r²SCAN + spin-orbit coupling run on ordered In0.2Al0.8Sb in Imm2, no. 44, electrons finished: Seebeck coefficient S at T = 600 K and doping concentration 1e+18 cm⁻³ = -633 μV/K, Seebeck coefficient S at T = 600 K and doping concentration 1e+19 cm⁻³ = -436 μV/K, Seebeck coefficient S at T = 600 K and doping concentration 1e+20 cm⁻³ = -250 μV/K, Seebeck coefficient S at T = 600 K and doping concentration 1e+21 cm⁻³ = -97 μV/K
r²SCAN + spin-orbit coupling run on In2GeTe4 in I-4, no. 82, electrons (remark: The undoped crystal's own electrons and holes change the coefficient by 10 μV/K or more up to 10¹⁸ per cm³ at 600 K and up to 10¹⁹ at 900 K, and the second set's often at heavier doping and lower temperature too. Those values hang on the gap, and on giving electrons and holes the same relaxation time. r2SCAN usually makes a gap too narrow. HSE06 gives these bands a gap of 0.99 eV) finished: Seebeck coefficient S at T = 600 K and doping concentration 1e+18 cm⁻³ = -628 μV/K, Seebeck coefficient S at T = 600 K and doping concentration 1e+19 cm⁻³ = -470 μV/K, Seebeck coefficient S at T = 600 K and doping concentration 1e+20 cm⁻³ = -280 μV/K, Seebeck coefficient S at T = 600 K and doping concentration 1e+21 cm⁻³ = -117 μV/K
r²SCAN + spin-orbit coupling run on CaAl12Si4O27 in P-3, holes (remark: The holes are so heavy that they may hop rather than move in bands, which the calculation assumes) finished: Seebeck coefficient S at T = 600 K and doping concentration 1e+18 cm⁻³ = 850 μV/K, Seebeck coefficient S at T = 600 K and doping concentration 1e+19 cm⁻³ = 651 μV/K, Seebeck coefficient S at T = 600 K and doping concentration 1e+20 cm⁻³ = 453 μV/K, Seebeck coefficient S at T = 600 K and doping concentration 1e+21 cm⁻³ = 255 μV/K
r²SCAN + spin-orbit coupling run on MgCd2O3 in Cc, no. 9, electrons finished: Seebeck coefficient S at T = 600 K and doping concentration 1e+18 cm⁻³ = -391 μV/K, Seebeck coefficient S at T = 600 K and doping concentration 1e+19 cm⁻³ = -203 μV/K, Seebeck coefficient S at T = 600 K and doping concentration 1e+20 cm⁻³ = -69 μV/K
HSE06 + spin-orbit coupling run on CsNaS in P4/nmm, no. 129, electrons finished: Seebeck coefficient S at T = 600 K and doping concentration 1e+18 cm⁻³ = -548 μV/K, Seebeck coefficient S at T = 600 K and doping concentration 1e+19 cm⁻³ = -354 μV/K, Seebeck coefficient S at T = 600 K and doping concentration 1e+20 cm⁻³ = -179 μV/K, Seebeck coefficient S at T = 600 K and doping concentration 1e+21 cm⁻³ = -47 μV/K
HSE06 + spin-orbit coupling run on AgRhS2 in P21/m, electrons finished: Seebeck coefficient S at T = 600 K and doping concentration 1e+18 cm⁻³ = -600 μV/K, Seebeck coefficient S at T = 600 K and doping concentration 1e+19 cm⁻³ = -402 μV/K, Seebeck coefficient S at T = 600 K and doping concentration 1e+20 cm⁻³ = -212 μV/K, Seebeck coefficient S at T = 600 K and doping concentration 1e+21 cm⁻³ = -74 μV/K
HSE06 run on zircon-type HoVO4, holes finished: Seebeck coefficient S at T = 600 K and doping concentration 1e+18 cm⁻³ = 819 μV/K, Seebeck coefficient S at T = 600 K and doping concentration 1e+19 cm⁻³ = 621 μV/K, Seebeck coefficient S at T = 600 K and doping concentration 1e+20 cm⁻³ = 424 μV/K, Seebeck coefficient S at T = 600 K and doping concentration 1e+21 cm⁻³ = 236 μV/K
r²SCAN + spin-orbit coupling run on Zr3Ni4Ge4 in Immm, holes (remark: The undoped crystal's own electrons and holes change the coefficient by 10 μV/K or more up to 10²⁰ per cm³ at 300 K, up to 10²¹ at 600 K and up to 10²¹ at 900 K, and the second set's often at heavier doping and lower temperature too. Those values hang on the overlap, and on giving electrons and holes the same relaxation time. HSE06 gives these bands no gap) finished: Seebeck coefficient S at T = 600 K and doping concentration 1e+18 cm⁻³ = 16 μV/K, Seebeck coefficient S at T = 600 K and doping concentration 1e+19 cm⁻³ = 16 μV/K, Seebeck coefficient S at T = 600 K and doping concentration 1e+20 cm⁻³ = 17 μV/K, Seebeck coefficient S at T = 600 K and doping concentration 1e+21 cm⁻³ = 25 μV/K
HSE06 + spin-orbit coupling run on Ba2ZnSbP in P2_1/m, no. 11, electrons finished: Seebeck coefficient S at T = 600 K and doping concentration 1e+18 cm⁻³ = -656 μV/K, Seebeck coefficient S at T = 600 K and doping concentration 1e+19 cm⁻³ = -459 μV/K, Seebeck coefficient S at T = 600 K and doping concentration 1e+20 cm⁻³ = -264 μV/K, Seebeck coefficient S at T = 600 K and doping concentration 1e+21 cm⁻³ = -91 μV/K
HSE06 + spin-orbit coupling run on Sr3Al2WO9 in P-3m1, holes finished: Seebeck coefficient S at T = 600 K and doping concentration 1e+18 cm⁻³ = 754 μV/K, Seebeck coefficient S at T = 600 K and doping concentration 1e+19 cm⁻³ = 557 μV/K, Seebeck coefficient S at T = 600 K and doping concentration 1e+20 cm⁻³ = 364 μV/K, Seebeck coefficient S at T = 600 K and doping concentration 1e+21 cm⁻³ = 198 μV/K
r²SCAN + spin-orbit coupling run on LaAu3Sc4O12 in Im-3, no. 204, holes finished: Seebeck coefficient S at T = 600 K and doping concentration 1e+18 cm⁻³ = 798 μV/K, Seebeck coefficient S at T = 600 K and doping concentration 1e+19 cm⁻³ = 600 μV/K, Seebeck coefficient S at T = 600 K and doping concentration 1e+20 cm⁻³ = 401 μV/K, Seebeck coefficient S at T = 600 K and doping concentration 1e+21 cm⁻³ = 201 μV/K
r²SCAN + spin-orbit coupling run on tungstenite (WS2) in P6_3/mmc, no. 194, holes (remark: The undoped crystal's own electrons and holes change the coefficient by 10 μV/K or more up to 10¹⁸ per cm³ at 900 K, and the second set's often at heavier doping and lower temperature too. Those values hang on the gap, and on giving electrons and holes the same relaxation time. r2SCAN usually makes a gap too narrow. HSE06 gives these bands a gap of 1.51 eV) finished: Seebeck coefficient S at T = 600 K and doping concentration 1e+18 cm⁻³ = 529 μV/K, Seebeck coefficient S at T = 600 K and doping concentration 1e+19 cm⁻³ = 332 μV/K, Seebeck coefficient S at T = 600 K and doping concentration 1e+20 cm⁻³ = 155 μV/K, Seebeck coefficient S at T = 600 K and doping concentration 1e+21 cm⁻³ = 58 μV/K
HSE06 + spin-orbit coupling run on Ba2Ca2P2S in I4/mmm, no. 139, holes finished: Seebeck coefficient S at T = 600 K and doping concentration 1e+18 cm⁻³ = 640 μV/K, Seebeck coefficient S at T = 600 K and doping concentration 1e+19 cm⁻³ = 442 μV/K, Seebeck coefficient S at T = 600 K and doping concentration 1e+20 cm⁻³ = 247 μV/K, Seebeck coefficient S at T = 600 K and doping concentration 1e+21 cm⁻³ = 86 μV/K
HSE06 + spin-orbit coupling run on ordered AuSe0.5S0.5 in Cm, no. 8, holes finished: Seebeck coefficient S at T = 600 K and doping concentration 1e+18 cm⁻³ = 458 μV/K, Seebeck coefficient S at T = 600 K and doping concentration 1e+19 cm⁻³ = 399 μV/K, Seebeck coefficient S at T = 600 K and doping concentration 1e+20 cm⁻³ = 215 μV/K, Seebeck coefficient S at T = 600 K and doping concentration 1e+21 cm⁻³ = 76 μV/K
HSE06 + spin-orbit coupling run on TaCoGe in Pnma, electrons finished: Seebeck coefficient S at T = 600 K and doping concentration 1e+18 cm⁻³ = 8 μV/K, Seebeck coefficient S at T = 600 K and doping concentration 1e+19 cm⁻³ = 8 μV/K, Seebeck coefficient S at T = 600 K and doping concentration 1e+20 cm⁻³ = 6 μV/K, Seebeck coefficient S at T = 600 K and doping concentration 1e+21 cm⁻³ = -16 μV/K
HSE06 + spin-orbit coupling run on CaSnN2 in R-3m, no. 166, holes finished: Seebeck coefficient S at T = 600 K and doping concentration 1e+18 cm⁻³ = 770 μV/K, Seebeck coefficient S at T = 600 K and doping concentration 1e+19 cm⁻³ = 572 μV/K, Seebeck coefficient S at T = 600 K and doping concentration 1e+20 cm⁻³ = 375 μV/K, Seebeck coefficient S at T = 600 K and doping concentration 1e+21 cm⁻³ = 189 μV/K
r²SCAN + spin-orbit coupling run on BaCuN in C2/c, no. 15, electrons (remark: The undoped crystal's own electrons and holes change the coefficient by 10 μV/K or more up to 10¹⁹ per cm³ at 300 K, up to 10²⁰ at 600 K and up to 10²⁰ at 900 K, and the second set's often at heavier doping and lower temperature too. Those values hang on the gap, and on giving electrons and holes the same relaxation time. r2SCAN can close a real gap. HSE06 gives these bands a gap of 0.55 eV) finished: Seebeck coefficient S at T = 600 K and doping concentration 1e+18 cm⁻³ = -64 μV/K, Seebeck coefficient S at T = 600 K and doping concentration 1e+19 cm⁻³ = -69 μV/K, Seebeck coefficient S at T = 600 K and doping concentration 1e+20 cm⁻³ = -82 μV/K
r²SCAN + spin-orbit coupling run on YAP (YAlO3), holes finished: Seebeck coefficient S at T = 600 K and doping concentration 1e+18 cm⁻³ = 800 μV/K, Seebeck coefficient S at T = 600 K and doping concentration 1e+19 cm⁻³ = 602 μV/K, Seebeck coefficient S at T = 600 K and doping concentration 1e+20 cm⁻³ = 405 μV/K, Seebeck coefficient S at T = 600 K and doping concentration 1e+21 cm⁻³ = 219 μV/K
HSE06 + spin-orbit coupling run on PbSn3Te4 in Cmmm, electrons finished: Seebeck coefficient S at T = 600 K and doping concentration 1e+18 cm⁻³ = 22 μV/K, Seebeck coefficient S at T = 600 K and doping concentration 1e+19 cm⁻³ = -110 μV/K, Seebeck coefficient S at T = 600 K and doping concentration 1e+20 cm⁻³ = -136 μV/K, Seebeck coefficient S at T = 600 K and doping concentration 1e+21 cm⁻³ = -81 μV/K
r²SCAN + spin-orbit coupling run on α-SnSe, electrons (remark: The undoped crystal's own electrons and holes change the coefficient by 10 μV/K or more up to 10¹⁸ per cm³ at 900 K, and the second set's often at heavier doping and lower temperature too. Those values hang on the gap, and on giving electrons and holes the same relaxation time. r2SCAN usually makes a gap too narrow. HSE06 gives these bands a gap of 1.01 eV) finished: Seebeck coefficient S at T = 600 K and doping concentration 1e+18 cm⁻³ = -523 μV/K, Seebeck coefficient S at T = 600 K and doping concentration 1e+19 cm⁻³ = -332 μV/K, Seebeck coefficient S at T = 600 K and doping concentration 1e+20 cm⁻³ = -186 μV/K, Seebeck coefficient S at T = 600 K and doping concentration 1e+21 cm⁻³ = -71 μV/K
HSE06 + spin-orbit coupling run on Ag2MgSiS4 in I-42m, no. 121, electrons finished: Seebeck coefficient S at T = 600 K and doping concentration 1e+18 cm⁻³ = -410 μV/K, Seebeck coefficient S at T = 600 K and doping concentration 1e+19 cm⁻³ = -219 μV/K, Seebeck coefficient S at T = 600 K and doping concentration 1e+20 cm⁻³ = -74 μV/K
HSE06 + spin-orbit coupling run on Y3AgO6 in P-1, no. 2, holes finished: Seebeck coefficient S at T = 600 K and doping concentration 1e+18 cm⁻³ = 754 μV/K, Seebeck coefficient S at T = 600 K and doping concentration 1e+19 cm⁻³ = 555 μV/K, Seebeck coefficient S at T = 600 K and doping concentration 1e+20 cm⁻³ = 357 μV/K, Seebeck coefficient S at T = 600 K and doping concentration 1e+21 cm⁻³ = 157 μV/K
r²SCAN + spin-orbit coupling run on ordered Sc0.25Al0.75N in Cm, no. 8, holes finished: Seebeck coefficient S at T = 600 K and doping concentration 1e+18 cm⁻³ = 829 μV/K, Seebeck coefficient S at T = 600 K and doping concentration 1e+19 cm⁻³ = 631 μV/K, Seebeck coefficient S at T = 600 K and doping concentration 1e+20 cm⁻³ = 433 μV/K, Seebeck coefficient S at T = 600 K and doping concentration 1e+21 cm⁻³ = 238 μV/K
r²SCAN + spin-orbit coupling run on Sr2AlO3F in P4/nmm, no. 129, electrons finished: Seebeck coefficient S at T = 600 K and doping concentration 1e+18 cm⁻³ = -522 μV/K, Seebeck coefficient S at T = 600 K and doping concentration 1e+19 cm⁻³ = -326 μV/K, Seebeck coefficient S at T = 600 K and doping concentration 1e+20 cm⁻³ = -155 μV/K, Seebeck coefficient S at T = 600 K and doping concentration 1e+21 cm⁻³ = -48 μV/K
r²SCAN + spin-orbit coupling run on SrAl2O4 in C2, holes (remark: The holes are so heavy that they may hop rather than move in bands, which the calculation assumes) finished: Seebeck coefficient S at T = 600 K and doping concentration 1e+18 cm⁻³ = 851 μV/K, Seebeck coefficient S at T = 600 K and doping concentration 1e+19 cm⁻³ = 652 μV/K, Seebeck coefficient S at T = 600 K and doping concentration 1e+20 cm⁻³ = 454 μV/K, Seebeck coefficient S at T = 600 K and doping concentration 1e+21 cm⁻³ = 255 μV/K
HSE06 run on HoN in Fm-3m, holes finished: Seebeck coefficient S at T = 600 K and doping concentration 1e+18 cm⁻³ = 600 μV/K, Seebeck coefficient S at T = 600 K and doping concentration 1e+19 cm⁻³ = 403 μV/K, Seebeck coefficient S at T = 600 K and doping concentration 1e+20 cm⁻³ = 214 μV/K, Seebeck coefficient S at T = 600 K and doping concentration 1e+21 cm⁻³ = 79 μV/K
r²SCAN + spin-orbit coupling run on Hf2Pt2AlSb in I-42d, no. 122, holes (remark: The undoped crystal's own electrons and holes change the coefficient by 10 μV/K or more up to 10¹⁸ per cm³ at 900 K, and the second set's often at heavier doping and lower temperature too. Those values hang on the gap, and on giving electrons and holes the same relaxation time. HSE06 gives these bands a gap of 1.24 eV) finished: Seebeck coefficient S at T = 600 K and doping concentration 1e+18 cm⁻³ = 668 μV/K, Seebeck coefficient S at T = 600 K and doping concentration 1e+19 cm⁻³ = 470 μV/K, Seebeck coefficient S at T = 600 K and doping concentration 1e+20 cm⁻³ = 275 μV/K, Seebeck coefficient S at T = 600 K and doping concentration 1e+21 cm⁻³ = 102 μV/K
r²SCAN + spin-orbit coupling run on LaScO3 in R-3c, no. 167, holes finished: Seebeck coefficient S at T = 600 K and doping concentration 1e+18 cm⁻³ = 681 μV/K, Seebeck coefficient S at T = 600 K and doping concentration 1e+19 cm⁻³ = 484 μV/K, Seebeck coefficient S at T = 600 K and doping concentration 1e+20 cm⁻³ = 303 μV/K, Seebeck coefficient S at T = 600 K and doping concentration 1e+21 cm⁻³ = 190 μV/K
r²SCAN + spin-orbit coupling run on 1T-HfS2, electrons (remark: The undoped crystal's own electrons and holes change the coefficient by 10 μV/K or more up to 10¹⁸ per cm³ at 900 K, and the second set's often at heavier doping and lower temperature too. Those values hang on the gap, and on giving electrons and holes the same relaxation time. r2SCAN usually makes a gap too narrow. HSE06 gives these bands a gap of 1.84 eV) finished: Seebeck coefficient S at T = 600 K and doping concentration 1e+18 cm⁻³ = -707 μV/K, Seebeck coefficient S at T = 600 K and doping concentration 1e+19 cm⁻³ = -509 μV/K, Seebeck coefficient S at T = 600 K and doping concentration 1e+20 cm⁻³ = -314 μV/K, Seebeck coefficient S at T = 600 K and doping concentration 1e+21 cm⁻³ = -140 μV/K
HSE06 run on TbH3 in P-3c1, electrons finished: Seebeck coefficient S at T = 600 K and doping concentration 1e+18 cm⁻³ = -102 μV/K, Seebeck coefficient S at T = 600 K and doping concentration 1e+19 cm⁻³ = -260 μV/K, Seebeck coefficient S at T = 600 K and doping concentration 1e+20 cm⁻³ = -107 μV/K
HSE06 + spin-orbit coupling run on ordered CdTe0.8Se0.2 in P3m1, no. 156, holes finished: Seebeck coefficient S at T = 600 K and doping concentration 1e+18 cm⁻³ = 455 μV/K, Seebeck coefficient S at T = 600 K and doping concentration 1e+19 cm⁻³ = 268 μV/K, Seebeck coefficient S at T = 600 K and doping concentration 1e+20 cm⁻³ = 141 μV/K, Seebeck coefficient S at T = 600 K and doping concentration 1e+21 cm⁻³ = 57 μV/K
HSE06 + spin-orbit coupling run on ZrNiSi in Pnma, no. 62, holes finished: Seebeck coefficient S at T = 600 K and doping concentration 1e+18 cm⁻³ = -35 μV/K, Seebeck coefficient S at T = 600 K and doping concentration 1e+19 cm⁻³ = -34 μV/K, Seebeck coefficient S at T = 600 K and doping concentration 1e+20 cm⁻³ = -24 μV/K, Seebeck coefficient S at T = 600 K and doping concentration 1e+21 cm⁻³ = 48 μV/K